DFT results

| compound | space group | case | theory | remark | result | experiment |
|---|---|---|---|---|---|---|
| C₆H₁₈Cl₄CoN₂ | #2 | - | HSE | - | calculated band gap 4.77 eV | - |
| HgCd₃Se₄ | #215 | - | r2SCAN+rVV10 | - | mean on site force constant (Hg) 68 N/m; mean on site force constant (Cd) 88 N/m; mean on site force constant (Se) 116 N/m | - |
| TiMoAl₂ | #44 | (010) surface, 6.3 Å film | HSE03 | - | calculated band gap 0.00 eV | - |
| La₂Rh₃GaGe₄ | #115 | - | r²SCAN | - | plasma frequency 4.19 eV; rms Fermi velocity 4.93 ×10⁵ m/s; resistivity times mean free path 14.6 ×10⁻¹⁶ Ω m²; lowest plasma frequency 2.53 eV; highest plasma frequency 4.80 eV; resistivity times mean free path along best axis 11.5 ×10⁻¹⁶ Ω m² | - |
| C₁₂H₈CoN₂O₆ | #15 | - | r2SCAN+rVV10 | - | nearest neighbours (H–C) 1.08 Å; nearest neighbours (C–O) 1.25 Å; nearest neighbours (N–O) 1.32 Å; nearest neighbours (C–C) 1.37 Å; nearest neighbours (Co–O) 2.03 Å | - |
| Hg₂CdZnS₄ | #121 | (102) surface | r2SCAN+rVV10 | - | surface semilocal ionisation energy 5.98 eV; surface semilocal electron affinity 5.18 eV | - |
| In2PuO6 | P42/mnm | - | r2SCAN+U | - | mean Bader basin volume (In) 11.7 Å³; mean Bader basin volume (Pu) 13.9 Å³; mean Bader basin volume (O) 13.9 Å³ | - |
| CdSe (cadmium selenide) | #186 | (101̄0) surface, terminated by half a layer of Cd₂Se₂, with CdSe beneath, from the bulk band edges | HSE | - | surface ionization energy 6.39 eV | CdSe (wurtzite, P63mc): surface ionisation energy = 6.62 eV (photothreshold) |
| CaY₂Ag₆ | #191 | (101̄0) surface, 21.0 Å film | r²SCAN | - | density of states within about 0.2 eV of the Fermi level 0.649 states/eV per atom | - |
| C₁₃H₂₁NO₃ | #4 | - | r2SCAN+rVV10 | - | field gradient Vzz (N) -10.3 ×10²¹ V/m²; field gradient's asymmetry (N) 0.08; quadrupole coupling size (N) 5.07 MHz; highest NQR line (N) 3.91 MHz | - |
| Gd₂Sc₂Tl₂O | #139 | - | r²SCAN | - | calculated band gap with spin-orbit coupling 0.00 eV | - |
| ZrS₃ (zirconium trisulfide) | #11 | - | DD-RSH-CAM | - | calculated band gap 2.17 eV | optical gap = 2.2 eV (ZrSe3 type, optical absorption) |
| Fr₂PuO₂Cl₄ | #12 | - | r2SCAN+U | - | energy above hull 0.0 meV/atom; density 5.09 g/cm³ | - |
| NaNbS₂ | #194 | - | r²SCAN | - | density 4.18 g/cm³; energy above competing phases -53 meV/atom; cohesive energy 4.79 eV/atom | - |
| AgBrCl | #11 | +2% uniaxial strain along [010], other dimensions held | r2SCAN+D3(BJ) | - | lowest optical phonon at the zone centre (negative if imaginary) 29.45 cm⁻¹ | - |
| Ga₄SiO₈ | #12 | - | GW (G₀W₀@r2SCAN) | - | calculated least direct gap 5.55 eV; quasiparticle weight at valence top 0.79; quasiparticle weight at conduction bottom 0.85; calculated band gap with spin-orbit coupling 5.54 eV; calculated least direct gap with spin-orbit coupling 5.55 eV | - |
| Fe₆₅Ta₁₀B₂₅ metallic glass (at.%) | - | - | r²SCAN | a learned potential made the glass | density 8.80 g/cm³ | - |
| Ca₂Pd₅Al₂Sn | #127 | - | r²SCAN | - | states at the Fermi level 0.43 per eV per atom | - |
| sulvanite Cu3NbSe4 | P-43m | - | phonons at Γ and the response to a field (r2SCAN+rVV10) | - | static permittivity, as AMSET was given it 7.5; polar phonon's effective energy 33 meV | - |
| Al6P2As3Sb | P3m1 | neutral Al vacancy (site 5 of 6), 48-atom cell, from the pure elements | AM05 | doubtful: it includes the strain energy of another functional's geometry | formation energy 3.03 eV | - |
| ZnCrF₆ | #148 | (0001) surface, terminated by half a layer of Zn, with 3 F beneath, from the bulk band edges | HSE | - | surface electron affinity 7.94 eV | - |
| Ta₃W/amorphous Al₂O₃ | - | - | r²SCAN | a learned potential made the glass; this method failed a lab check: effective work function on HfO₂ | effective work function 3.858 eV | - |
| dehydroxylated pyrophyllite (Al₂Si₄O₁₁) | #2 | - | r2SCAN+rVV10 | - | static dielectric constant 4.8 | - |
| Ca₃Lu₄O₉ | #155 | - | GGA-PBEsol | - | volume 14.2 Å³ per atom | - |